When Al on Mg's site in MgCN2 (space group R-3m) is calculated with r²SCAN with HSE06 band edges, the full width at half maximum of the emission band at 300 K for hole capture at charge 0 is 1.14 eV. We ran LDA on CoPt₂Cu₂ (space group P3̄m1, No. 164) and found that its DOS within ~0.2 eV of E_F is 0.802 states/eV per atom, its near-E_F spin polarization is -52.86 %, its maximum spin magnetic moment on a single atom is 1.784 μB and its local orbital moment on the most magnetic species is 0.109 μB. When TiV₇ (space group R3̄m, No. 166) is calculated with r²SCAN, the G is 37.8 GPa, the Young's modulus E is 103 GPa, the Poisson coefficient is 0.36, the mass per unit volume is 5.96 g/cm^3, the bulk modulus −V(∂P/∂V) is 123 GPa and the universal anisotropy is 0.42. When Fr2KYbI6 (space group Fm-3m) is calculated with r²SCAN+rVV10, the size of the spin moment per ytterbium atom with spin-orbit interaction included is 0.61 μB. When Ba₂BiSbS₅ (space group Cmc2₁, No. 36) is calculated with r²SCAN + spin-orbit coupling (remark: The undoped crystal's own electrons and holes change the coefficient by 10 μV/K or more up to 10²⁰ per cm³ at 300 K, up to 10²⁰ at 600 K and up to 10²⁰ at 900 K, and the second set's often at heavier doping and lower temperature too. Those values hang on the gap, and on giving electrons and holes the same relaxation time. r2SCAN can close a real gap. HSE06 gives these bands a gap of 0.22 eV), the thermoelectric power of the undoped crystal parallel to the a axis at 600 K is -21 μV K⁻¹, the thermoelectric power of the undoped crystal parallel to the a axis at 900 K is -41 μV K⁻¹, the Seebeck tensor component S_bb at 300 K without doping is -156 μV K⁻¹, the Seebeck tensor component S_bb at 600 K without doping is -157 μV K⁻¹ and the Seebeck tensor component S_bb at 900 K without doping is -149 μV K⁻¹. When TaMnIr₂ (space group I4/mmm, No. 139) is calculated with r²SCAN, the net spin moment is 0.00 μB/atom. When RbCuRhCl₆ (space group C2, No. 5) is calculated with r²SCAN+rVV10, the m(Cu) is 0.59 μB and the m(Rh) is 0.03 μB. When FeCoAl2 (space group P4/mmm) is calculated with r²SCAN, the bare intraband plasma frequency ħω_p is 2.82 eV, the lowest principal unscreened plasma frequency is 2.71 eV, the energy of the lowest plasmon mode is 19.47 eV, the solar absorptivity of the opaque material is 48 %, the visible light transmission (VLT) through a 10 nm film is 27 % and the energy width ΔE of the hyperbolic window is 0.00 eV. We ran r²SCAN on the (0 1 0) surface of Ho₂Zn(SO₄)₂(TeO₃)₂ (space group P1̄, No. 2) (O termination above O and OTe) (remark: 4f levels left out) and found that its isotropic surface stress f (tensile positive) is 0.3 N/m. When RaHfN₂ (space group I4̄2d, No. 122) is calculated with r²SCAN, the bulk modulus B_0 is 88 GPa. We ran LDA on AgAu₂InBi₂ (space group P4̄m2, No. 115) (remark: doubtful: it includes the strain energy of another functional's geometry) and found that its formation energy from the elements is -0.03 eV/atom. We ran r²SCAN+rVV10 on melt-quenched amorphous Zr₀.₆Si₀.₂₇Sr₀.₁₃O₁.₈₇ (remark: a learned potential made the glass) and found that its isochoric specific heat capacity from harmonic phonons at 500 K is 0.600 J g⁻¹ K⁻¹ and its isochoric specific heat capacity from harmonic phonons at 600 K is 0.624 J g⁻¹ K⁻¹. When a dilute Ge solute in zeta-Mn2N (space group Pbcn) is calculated with r²SCAN, the solution energy of Ge on the N site is 1.99 eV, the E_sol(Ge_N) at the solubility limit is 2.51 eV and the relaxation volume of Ge on the N site is 18.3 Å³. When TiWNiAl₅ (space group P2, No. 3) is calculated with r²SCAN, the formation energy from the elements is -0.29 eV/atom. When the (202̄1) surface of MoAl₅ (space group P6₃22, No. 182) is calculated with r²SCAN, the E_surf is 1.69 J/m². We ran r²SCAN+rVV10 on Ba2BiPaS6 (space group C2/m) and found that its Bi NQCC (absolute value) is 21.3 MHz, its highest zero-field quadrupole resonance frequency of the Bi nuclei is 3.49 MHz, its V_zz at the Pa nucleus is 6.66 ×10²¹ V/m² and its Pa quadrupolar asymmetry parameter η_Q is 0.70. When Ni₂Be (space group Pnma, No. 62) is calculated with r²SCAN, the computed VBM–CBM gap is 0.00 eV. We ran r²SCAN+U on CuTeF₆ (space group P1̄, No. 2) and found that its distance to the convex hull is 119 meV atom⁻¹, its mass per unit volume is 4.47 g/cm^3 and its formation energy E_f calculated with spin–orbit coupling (SOC) is -1.980 eV/atom. When Er₃Ga₅ (space group Pnma, No. 62) is calculated with r²SCAN, the plasma frequency is 2.51 eV, the root mean square (RMS) electron velocity on the Fermi surface is 3.27 ×10⁵ m/s, the λ × ρ_0 is 28.2 ×10⁻¹⁶ Ω m², the plasma frequency along the direction where it is lowest is 2.28 eV, the maximum plasma energy ħω_p is 2.74 eV and the product of bulk resistivity and mean free path (ρ_0λ) along the optimal axis is 24.5 ×10⁻¹⁶ Ω m². We ran r²SCAN on ThScZn2Ga2 (space group P-3m1) and found that its Th 6d partial density of states at the Fermi level per eV per Th atom is 0.87, its Th 5f partial density of states at the Fermi level per eV per Th atom is 0.24, its Sc 3d partial density of states at the Fermi level per eV per Sc atom is 0.92, its Zn 3d partial density of states at the Fermi level per eV per Zn atom is 0.015, its Ga 4s partial density of states at the Fermi level per eV per Ga atom is 0.006 and its Ga 4p partial density of states at the Fermi level per eV per Ga atom is 0.19. When Ta₅W (space group Cmmm, No. 65) is calculated with r²SCAN, the occupation n_5d per Ta atom is 4.0, the DOS-weighted average of E − E_F over occupied Ta 5d states is -1.85 eV, the occupation n_5d per W atom is 5.0 and the DOS-weighted average of E − E_F over occupied W 5d states is -1.97 eV. We ran r²SCAN on Fe₂NiPdN (space group P4/mmm, No. 123) and found that its occupation n_2p per N atom is 4.4 and its DOS-weighted average of E − E_F over occupied N 2p states is -6.55 eV. We ran r²SCAN+rVV10 on nevskite (BiSe) and found that its DOS at the Fermi level is 0.057 per eV per atom. When BaWF7 (space group P21/c) is calculated with r²SCAN+U, the distance to the convex hull is 89 meV atom⁻¹ and the mass per unit volume is 5.45 g/cm^3. When electrons in CaSnS2 (space group P21/m) is calculated with HSE06 + spin-orbit coupling, the maximum PF/τ at 900 K is 18 ×10¹⁰ W/(m K² s). When RbNTeO₃F₄ (space group P1̄, No. 2) is calculated with r²SCAN + spin-orbit coupling, the SOC-corrected r2SCAN band gap is 4.10 eV. When Mn₄CrS₈ (space group R3̄m, No. 166) is calculated with r²SCAN, the bulk modulus B_0 is 60 GPa. When BaMn₂Ti₂O₇ (space group Imm2, No. 44) is calculated with HSE06, the computed VBM–CBM gap is 3.00 eV. We ran r²SCAN on the (0 0 1) surface of YFe₂Ge₂ (space group I4/mmm, No. 139) and found that its E_surf is 1.67 J/m². We ran r²SCAN on Na₂USiO₆ (space group P4₂/m, No. 84) and found that its occupation n_2p per O atom is 4.8 and its occupied O 2p band center relative to the valence band maximum is -2.23 eV. We ran r²SCAN on Ba5Ga6 (space group P63/mcm) and found that its V_zz at the Ga nucleus is -4.03 ×10²¹ V/m², its Ga quadrupolar asymmetry parameter η_Q is 0.18, its Ga NQCC (absolute value) is 16.7 MHz and its highest zero-field quadrupole resonance frequency of the Ga nuclei is 8.38 MHz. We ran r²SCAN on the (2 1 1) surface of GdTaB₄ (space group Pbam, No. 55) and found that its E_surf is 2.27 J/m².